First-principles data

Calculations on kermesite (antimony oxysulfide) with r2SCAN+D4 yield a density of 4.93 g/cm³. In the lab, it shows a density of 4.68 g/cm³ (kermesite).
Calculations on RbSiF5 in P4/mmm with r2SCAN+rVV10 yield a density of 3.28 g/cm³ and a cohesive energy of 4.85 eV/atom.
Calculations on Zr₃Gd₄O₁₂ in P1̄ with DFT-r2SCAN yield a density of 6.99 g/cm³, an energy above competing phases of -25 meV/atom and a cohesive energy of 7.31 eV/atom.
Calculations on CrBaO₂ in Cmcm with r2SCAN+U yield a density of 5.48 g/cm³.
Calculations on Ni₄Nb₃Sb₄ in P4̄3m with DFT-r2SCAN yield a density of 7.96 g/cm³, a cohesive energy of 4.61 eV/atom and a states at Fermi level of 0.98 per eV per atom.
Calculations on B-Ta2O5 in C2/c with DFT-r2SCAN yield a density of 8.75 g/cm³, an energy above competing phases of -112 meV/atom and a cohesive energy of 7.39 eV/atom. Measurements on Ta2O5 (rhombic) find a cohesive energy of 7.1745 eV per atom (0 K). Measurements on Ta2O5 (α, tetragonal) find a density of 8.53 g/cm³ (X-ray).
Calculations on Pb₂CdCa₃ in P3̄m1 with DFT-r2SCAN yield a density of 6.17 g/cm³, an energy above competing phases of 25 meV/atom, a cohesive energy of 2.75 eV/atom and a states at Fermi level of 0.55 per eV per atom.
With DFT-r2SCAN, we obtain for CuCa₂O₂F₂ in I4/mmm a density of 4.09 g/cm³, an energy above competing phases of 12 meV/atom and a cohesive energy of 5.17 eV/atom.
With r2SCAN+rVV10, we obtain for Zr(HPO3)2 in P-3m1 a density of 3.08 g/cm³ and a cohesive energy of 5.50 eV/atom.
Calculations on Pd₂BaAs₂ in I4/mmm with DFT-r2SCAN yield a density of 7.82 g/cm³, a cohesive energy of 4.05 eV/atom and a states at Fermi level of 0.39 per eV per atom.
Calculations on InKC₄ in P6/mmm with r2SCAN+rVV10 yield a density of 3.07 g/cm³, an energy above competing phases of -10 meV/atom, a cohesive energy of 5.84 eV/atom and a states at Fermi level of 0.30 per eV per atom.
With r2SCAN+rVV10, we obtain for BiRbSiS₄ in P2₁/c a density of 4.08 g/cm³, an energy above competing phases of -24 meV/atom and a cohesive energy of 3.87 eV/atom. Measurements on BiRbSiS4 (monoclinic) find a density of 4.015 g/cm³ (153 K, X-ray density).
Calculations on ErCr2B6 in Immm with DFT-PBE yield a density of 6.82 g/cm³, an energy above competing phases of 28 meV/atom and a states at Fermi level of 0.46 per eV per atom.
Calculations on FeBe₂N₂ in P3̄m1 with DFT-r2SCAN yield a density of 4.47 g/cm³, an energy above competing phases of 161 meV/atom and a cohesive energy of 5.06 eV/atom.
With r2SCAN+rVV10, we obtain for V₂Cs₅As₄ in I222 a density of 4.28 g/cm³, an energy above competing phases of 36 meV/atom and a cohesive energy of 2.95 eV/atom.
With r2SCAN+rVV10, we obtain for MoO₃·H₂O in Cmc2₁ a density of 3.50 g/cm³, an energy above competing phases of 34 meV/atom and a cohesive energy of 4.78 eV/atom. As measured, H2MoO4 (phase not stated) has a density of 3.112 g/cm³.
Calculations on Cu2MgO4 in Fd-3m with DFT-PBEsol yield a density of 4.99 g/cm³.
With DFT-r2SCAN, we obtain for CuNa₂O₃ in P1̄ (spin-unpolarized) a density of 3.71 g/cm³ and a cohesive energy of 3.57 eV/atom.
With DFT-PBE, we obtain for NbK₂SbO₆ in Fm3̄m a density of 4.97 g/cm³ and a cohesive energy of 5.03 eV/atom.
With DFT-r2SCAN, we obtain for NiUAs in P6₃/mmc a density of 11.00 g/cm³, an energy above competing phases of 2 meV/atom, a cohesive energy of 5.13 eV/atom and a states at Fermi level of 0.53 per eV per atom.
With r2SCAN+rVV10, we obtain for UNiSb2 in P4/nmm a density of 10.23 g/cm³, an energy above competing phases of 23 meV/atom, a cohesive energy of 4.65 eV/atom and a states at Fermi level of 0.68 per eV per atom.
Calculations on Co₂Fe₆C in I4/mmm with DFT-r2SCAN yield a density of 7.71 g/cm³, an energy above competing phases of 145 meV/atom, a cohesive energy of 4.98 eV/atom and a states at Fermi level of 0.30 per eV per atom.
With r2SCAN+rVV10, we obtain for BiLiNa₂ in P6₃/mmc a density of 4.05 g/cm³, an energy above competing phases of 1 meV/atom and a cohesive energy of 2.15 eV/atom.
With r2SCAN+rVV10, we obtain for Cs3NbO4 in Imm2 a density of 4.60 g/cm³, an energy above competing phases of 36 meV/atom and a cohesive energy of 4.95 eV/atom.
With DFT-PBE, we obtain for MnMgTe₂ in I4̄2d a density of 4.25 g/cm³ and a cohesive energy of 3.05 eV/atom.
With DFT-r2SCAN, we obtain for PbAgLi₂ in Fm3̄m a density of 7.59 g/cm³, an energy above competing phases of 40 meV/atom, a cohesive energy of 2.47 eV/atom and a states at Fermi level of 0.29 per eV per atom.
Calculations on BiPd₃ in I4/mmm with DFT-r2SCAN yield a density of 12.68 g/cm³, a cohesive energy of 3.88 eV/atom and a states at Fermi level of 0.36 per eV per atom.
With rev-vdW-DF2, we obtain for InCdS₂Cl in P3m1 a density of 4.40 g/cm³ and an energy above competing phases of 40 meV/atom.
With DFT-PBE, we obtain for AlMo₃Y₂ in P6₃/mmc a density of 6.89 g/cm³, an energy above competing phases of 79 meV/atom, a cohesive energy of 5.20 eV/atom and a states at Fermi level of 1.16 per eV per atom.
Calculations on Lu2MgSe4 in Fd-3m with DFT-r2SCAN yield a density of 6.10 g/cm³, an energy above competing phases of -9 meV/atom and a cohesive energy of 4.85 eV/atom.
Calculations on yttrium borate (YBO₃) in P2₁/c with DFT-PBE yield a density of 4.56 g/cm³, an energy above competing phases of 108 meV/atom and a cohesive energy of 6.97 eV/atom.
With DFT-r2SCAN, we obtain for KNbO3 in P4mm a density of 4.60 g/cm³ and a cohesive energy of 5.94 eV/atom. Experiment gives KNbO3 (orthorhombic, Amm2) a density of 4.621 g/cm³ (single crystal).